First-principles data

SnCl2 (C2/m, no. 12), 2D form, 1L by r2SCAN+rVV10 → calculated bandgap 2.56 eV; vs expt.: bulk SnCl2 (Pnma): band gap 3.9 eV
Ba2TiSe4 (P21/m, no. 11) by r2SCAN+rVV10 → calculated bandgap 2.16 eV
CdMoN2 (P63mc), -1.5% uniaxial strain along [0001], other dimensions held by v2-sregTM → calculated bandgap 0.00 eV
Li3Y3ZrSe8 (R-3m) by DFT-HSE06 → calculated bandgap 1.98 eV
Pu2(CN2)3 (C2/m, no. 12) by DFT-HSE06 → calculated bandgap 2.52 eV
Sr4Ru3O10 (Cmce, no. 64) by DFT-HSE06 → calculated bandgap 0.00 eV
Na4RuN3 (Cc, no. 9) by DFT-HSE06 → calculated bandgap 1.75 eV
RbK2YV2O8 (P-3m1) by DFT-r2SCAN → calculated bandgap 3.80 eV
Ge3C5 (Cm, no. 8) by GFN1-xTB (tight binding) → calculated bandgap 1.36 eV
PuWN3 (Ama2, no. 40) by DFT-r2SCAN → calculated bandgap 0.00 eV
BaCaFeF7 (P2/c, no. 13) by DFT-HSE06 → calculated bandgap 5.27 eV
CrNbSe4S (P21/m, no. 11) by DFT-HSE06 → calculated bandgap 0.00 eV